Simulation summary

compound & space group & method & remark & result \\
\hline
ZrAl8C7 & R-3m, rhombohedral & r2SCAN + SOC & The undoped crystal's own electrons and holes change the coefficient by 10 μV/K or more up to 10²⁰ per cm³ at 300 K, up to 10²¹ at 600 K and up to 10²¹ at 900 K, and the second set's often at heavier doping and lower temperature too. Those values, of which some even have their sign reversed, hang on the overlap, and on giving electrons and holes the same relaxation time. r2SCAN can close a real gap. HSE06 gives these bands a gap of 0.30 eV & Seebeck coefficient S of the undoped material at 300 K -71 μV K⁻¹; Seebeck coefficient S of the undoped material at 600 K -67 μV K⁻¹; Seebeck coefficient S of the undoped material at 900 K -60 μV K⁻¹ \\
Cu2BeSiSe4 & I-42m, tetragonal & HSE06 + SOC & - & Seebeck coefficient S of the undoped material at 900 K -269 μV K⁻¹ \\
CuGaOS & P21/c, monoclinic & r2SCAN + SOC & The undoped crystal's own electrons and holes change the coefficient by 10 μV/K or more up to 10¹⁹ per cm³ at 600 K and up to 10²⁰ at 900 K, and the second set's often at heavier doping and lower temperature too. Those values, of which some even have their sign reversed, hang on the gap, and on giving electrons and holes the same relaxation time. r2SCAN usually makes a gap too narrow. HSE06 gives these bands a gap of 1.33 eV & S (undoped, third-best conducting axis, 600 K) -160 μV K⁻¹; S (undoped, third-best conducting axis, 900 K) -94 μV K⁻¹ \\
cesium lead bromide & P4/mbm, tetragonal & r2SCAN + SOC & - & undoped thermopower at 600 K with ∇T along a 63 μV K⁻¹; undoped thermopower at 900 K with ∇T along a 46 μV K⁻¹; Sc (undoped, 600 K) -113 μV K⁻¹; Sc (undoped, 900 K) -105 μV K⁻¹ \\
Ba5Cd2Sb4O2 & C2/m, monoclinic & HSE06 + SOC & - & Seebeck coefficient S of the undoped material at 300 K -62 μV K⁻¹; Seebeck coefficient S of the undoped material at 600 K -114 μV K⁻¹; Seebeck coefficient S of the undoped material at 900 K -123 μV K⁻¹ \\
Ag4HgGe2S7 & Cc, monoclinic & HSE06 + SOC & - & S (undoped, highest-σ direction, 900 K) -851 μV K⁻¹; Seebeck coefficient α without doping (second most conductive axis, T = 900 K) -788 μV K⁻¹; S (undoped, third-best conducting axis, 900 K) -773 μV K⁻¹ \\
Sn2Sb2Te4S & P-3m1, trigonal & HSE06 + SOC & - & Sc (undoped, 300 K) 120 μV K⁻¹; Sc (undoped, 600 K) 161 μV K⁻¹ \\
LuBiO2 & R-3m, rhombohedral & r2SCAN + SOC & The undoped crystal's own electrons and holes change the coefficient by 10 μV/K or more up to 10²¹ per cm³ at 300 K, up to 10²¹ at 600 K and up to 10²¹ at 900 K, and the second set's often at heavier doping and lower temperature too. Those values, of which some even have their sign reversed, hang on the overlap, and on giving electrons and holes the same relaxation time. r2SCAN can close a real gap. HSE06 gives these bands no gap & Seebeck coefficient S of the undoped material at 300 K -3 μV K⁻¹; Seebeck coefficient S of the undoped material at 600 K -2 μV K⁻¹; Seebeck coefficient S of the undoped material at 900 K -2 μV K⁻¹ \\